r2SCAN, harmonic run on PtEr (P63/mmc, no. 194) finished: r2SCAN ratio of the top to the bottom of the first phonon gap (1 if gapless) = 1, zero-point energy (r2SCAN) = 18.9 meV/atom, r²SCAN-calculated S_vib at 298 K = 89.0 J/(mol K)
harmonic phonons (r2SCAN, with PBEsol+U's Born charges) run on Y2Mn2O7 (Fd-3m) finished: r2SCAN ratio of the top to the bottom of the first phonon gap (1 if gapless) = 1.04, zero-point energy (r2SCAN) = 70.8 meV/atom, r²SCAN-calculated S_vib at 298 K = 186 J/(mol K), harmonic heat capacity at 298 K by r2SCAN = 205 J/(mol K)
r2SCAN, harmonic run on In3Y7N2 (I4/mmm, no. 139) finished: r2SCAN ratio of the top to the bottom of the first phonon gap (1 if gapless) = 1.14, zero-point energy (r2SCAN) = 32.1 meV/atom, r²SCAN-calculated S_vib at 298 K = 415 J/(mol K), r2SCAN harmonic volumetric specific heat at 298 K = 1.59 MJ/(m³·K)
r2SCAN, harmonic run on La2Si3O9 (P63/m, no. 176) finished: r2SCAN ratio of the top to the bottom of the first phonon gap (1 if gapless) = 1.03, zero-point energy (r2SCAN) = 84.7 meV/atom, r²SCAN-calculated S_vib at 298 K = 253 J/(mol K)